Calculated properties

crystal; space group; system; theory; result
CdRbSbTe3; Cmc2_1, orthorhombic; -; derived from perturbation theory for the dielectric response (r²SCAN); "largest principal refractive index 3.60; mean Born charge of Sb 5.07 e"
In3Mg3SiGe; Pm, monoclinic; 1:1 superlattice; PET-MAD-S 1.6 (machine-learned potential); bulk modulus 35 GPa